Simulation summary

## Al–Si–O glass (25 at.% Al, 12.5 at.% Si and 62.5 at.% O), substitutional Nb on the Al site (NbAl)
hybrid DFT (HSE06) results
remark: this method failed its lab check; a learned potential made the glass; HSE06 spreads holes too much in silica
σ of ε(+2/+1) − E_VBM over sites: 0.45 eV
σ of ε(+1/0) − E_VBM over sites: 0.43 eV
σ of ε(0/-1) − E_VBM over sites: 0.60 eV
σ of ε(+1/-1) − E_VBM over sites: 0.38 eV